formula	space group	functional	result
Rb₃Re₂OBr₁₀	I4/mmm	r²SCAN+rVV10	effective mass of conduction electrons within the a–b plane 16 m0; conduction-band effective mass along c 17 m0
Ga₂TeSeS	Cc	r²SCAN+rVV10	effective mass of electrons at an angle of 8° to the normal of the ab plane 0.21 m0; conduction-band effective mass along b 0.25 m0; effective electron mass at 8° to the a direction 0.33 m0
KSrYCl6	P-31c	r²SCAN+rVV10	effective mass of conduction electrons within the a–b plane 3.0 m0; conduction-band effective mass along c 11 m0
Li₂SmSbS₄	P2/m	r²SCAN	conduction-band effective mass along b 0.21 m0; me* (6° from [001]) 0.68 m0; effective electron mass at 6° to the a* axis 2.4 m0
RbSr(CO₃)F	P6̄m2	r²SCAN	effective mass of conduction electrons within the a–b plane 0.60 m0; conduction-band effective mass along c 0.55 m0
Na₂PdP₂O₇	C2/c	r²SCAN	conduction-band effective mass along c 2.6 m0; conduction-band effective mass along b 9.6 m0
C26H20N2	C2	r²SCAN+rVV10	conduction-band effective mass along b 2.6 m0; me* (6° from [001]) 10 m0; effective electron mass at 6° to the a* axis 36 m0
NaLaSn₂Se₄	P2/m	r²SCAN+rVV10	conduction-band effective mass along b 0.30 m0; electron m* at 17° relative to [101] 0.77 m0; electron m* at 15° relative to [101̄] 3.7 m0
ZnGa₂VO₆	C2/c	r²SCAN+U	electron m* at 11° relative to [101] 3.0 m0; electron m* at 22° relative to [101̄] 3.3 m0; conduction-band effective mass along b 33 m0
RbIn(SO₄)₂	C2/m	r²SCAN	conduction-band effective mass along b 0.48 m0; effective electron mass at 8° to the a direction 0.89 m0; effective mass of electrons at an angle of 8° to the normal of the ab plane 1.3 m0
TlNiRuCl₆	P312	r²SCAN+U+rVV10	effective mass of conduction electrons within the a–b plane 6.7 m0; conduction-band effective mass along c 3.4 m0
Ca₂BeP₂	Cmc2₁	r²SCAN	conduction-band effective mass along a 0.36 m0; conduction-band effective mass along c 0.38 m0; conduction-band effective mass along b 7.7 m0
C8H5F	P21/c	r²SCAN+rVV10	electron m* at 20° relative to [101̄] 2.3 m0; conduction-band effective mass along b 4.7 m0; electron m* at 13° relative to [101] 8.1 m0
RbZnNpS3	Cmcm	r²SCAN+rVV10	conduction-band effective mass along a 0.44 m0; conduction-band effective mass along c 1.4 m0; conduction-band effective mass along b 2.4 m0
TlC₃H₂S	P1̄	r²SCAN	effective mass of electrons at an angle of 16° to the crystallographic b axis 0.35 m0; effective mass of electrons at an angle of 19° to the normal of the ab plane 1.0 m0; effective electron mass at 7° to the a* axis 2.2 m0
Ba2GeSe4	Ama2	r²SCAN+rVV10	conduction-band effective mass along c 0.42 m0; conduction-band effective mass along a 0.52 m0; conduction-band effective mass along b 0.72 m0